Simulation summary

Calculations on tetragonal Cd$_2$SeS in P$\bar{4}$m2 with SevenNet-0 (machine-learned potential) yield a unit cell volume (4 atoms) of 112.3 Å³.

With BLYP, we obtain for trigonal Al$_3$AsSb$_2$ in P3m1 a unit cell volume of 178.3 Å³, a number of formula units Z of 1 and a volume per atom of 29.71 Å³.